DFT results

r2SCAN+rVV10 run on monoclinic Ba2CaB2N4 (C2/m) finished: formation enthalpy = -1.33 eV/atom
r²SCAN run on tetragonal Ca2AuSn (P4/mmm) finished: N(EF) = 0.37 per eV per atom
r²SCAN run on Cu2Hg2SF6 (Fd-3m) finished: Cu 3d PDOS at EF (states/eV/Cu atom) = 1.24, Hg 5d PDOS at EF (states/eV/Hg atom) = 0.002, S 3p PDOS at EF (states/eV/S atom) = 0.008, F 2p PDOS at EF (states/eV/F atom) = 0.094
HSE run on cubic HfFe4Pd (F-43m), +6.75% shear strain between [110] and [001] finished: calculated VBM–CBM gap = 0.00 eV
r²SCAN run on trigonal Ba3Mg2Ag4Zn2 (P-3m1) finished: unscreened Drude plasma frequency ħω_p = 3.82 eV, minimum unscreened plasma energy over polarizations = 3.04 eV, first (lowest) plasmon energy = 7.75 eV, negative of the ratio of the real to the imaginary part of the permittivity at 633 nm = 0.98, solar-weighted absorptance of an optically thick sample = 30 %, visible light transmission (VLT) through a 10 nm film = 37 %
r2SCAN+U shifted to the HSE06 gap run on rhombohedral Ca3Fe2W2O12 (R3m) finished: ordinary index no at 589 nm (E ⊥ c) = 2.30, n (E ∥ c, λ = 589 nm) = 2.26
r2SCAN+rVV10 with HSE06 band edges run on 3R-MoSeS (R3m), interstitial S, in the growth that favours it most finished: midgap formation energy = 3.40 eV
r2SCAN+rVV10 shifted to the HSE06 gap run on triclinic C14H12N2O4 (P-1) finished: threshold energy for direct absorption of 1 per micrometer = 4.24 eV, calculated onset–gap separation (E_onset − E_gap) = 0.28 eV, threshold energy for direct absorption of 10 per micrometer = 4.31 eV, direct contribution to the absorption coefficient at 589 nm = 0.00 per μm, ideal solar cell efficiency η (thickness L = 0.5 μm, direct absorption) = 0.0 %
SevenNet-l3i5 (machine-learned potential) run on monoclinic Sr6Bi3IBr2 (C2/m) finished: lowest Γ-point phonon frequency excluding acoustic modes (imaginary reported as negative) = 37.51 cm⁻¹
r2SCAN+rVV10 run on SrCaPo2 (R-3m) finished: formation energy relative to the convex hull = 5 meV atom⁻¹, cohesion energy = 3.96 eV/atom, mass density = 6.15 g cm⁻³, ΔEf with SOC = -1.582 eV/atom
rSCAN run on monoclinic tungsten dioxide (P2_1/c) finished: DOS within ~0.4 eV of EF = 0.159 states/eV per atom
HSE run on cubic CaZnAl (F-43m) finished: formation enthalpy = -0.05 eV/atom
r2SCAN+rVV10 run on rhombohedral BiAlO3 (R-3) finished: Vzz at the Bi nucleus = -55.8 ×10²¹ V/m², (Vxx − Vyy)/Vzz at the Bi site = 0.00, Bi quadrupolar coupling magnitude = 570 MHz, Bi NQR frequency ν_NQR (highest line) = 94.9 MHz, Vzz at the Al nucleus = 0.41 ×10²¹ V/m², (Vxx − Vyy)/Vzz at the Al site = 0.00
HSE run on monoclinic CuGa2AsTe2 (Cc) finished: mean atomic volume = 26.1 A^3/atom
r²SCAN run on hexagonal Hf2Fe3Ir (P6_3/mmc) finished: reflectivity (450 nm) = 58 %, reflectivity (550 nm) = 58 %, reflectivity (633 nm) = 60 %, reflectivity (650 nm) = 61 %
r²SCAN run on orthorhombic BaCrN2 (Cmce) finished: mass density = 5.56 g cm⁻³, energy relative to competing phases = 29 meV atom⁻¹, cohesion energy = 4.75 eV/atom, electronic DOS g(EF) = 0.21 per eV per atom
r²SCAN run on PdCl3 (C2/c) finished: shortest Pd–Cl bond length = 2.32 Å
r²SCAN run on Mg3Rh4Bi (R-3m) finished: unscreened Drude plasma frequency ħω_p = 4.03 eV, minimum unscreened plasma energy over polarizations = 3.95 eV, first (lowest) plasmon energy = 16.66 eV, negative of the ratio of the real to the imaginary part of the permittivity at 633 nm = 0.03, solar-weighted absorptance of an optically thick sample = 43 %, visible light transmission (VLT) through a 10 nm film = 23 %
r2SCAN+rVV10 run on tetragonal Cs2CuBr7 (I4/mmm) finished: formation energy relative to the convex hull = 11 meV atom⁻¹, cohesion energy = 2.60 eV/atom, mass density = 4.37 g cm⁻³
r2SCAN+rVV10 run on monoclinic HfSnS4 (P2/m) finished: monolayer electron affinity χ = 6.23 eV, layer thickness z_max − z_min from atomic coordinates = 2.91 Å, single-layer strain on separation from the parent crystal = 0.0 %, bulk interlayer spacing = 5.93 Å, distance of closest approach between atoms of different layers = 3.67 Å
r²SCAN run on monoclinic NiTi6N3 (P2_1/m) finished: shortest Ti–N bond length = 2.04 Å, shortest Ni–Ti bond length = 2.34 Å
r2SCAN+rVV10 run on orthorhombic InAsS3 (Pnma), (101) facet, terminated by As over S and S finished: Δz of surface As (positive away from the slab center) = -0.24 Å
GGA-PBEsol run on orthorhombic ZrSi2C3 (Imm2) finished: lowest Γ-point phonon frequency excluding acoustic modes (imaginary reported as negative) = 167.1 cm⁻¹, orientation-averaged phonon thermal conductivity at 300 K = 32.61 W m⁻¹ K⁻¹, isotropic average of the lattice thermal conductivity tensor at 300 K in the absence of isotopic disorder = 34.82 W m⁻¹ K⁻¹
r2SCAN+rVV10 run on TlSe-type thallium indium diselenide finished: energy separation between the two highest valence bands = 0.93 eV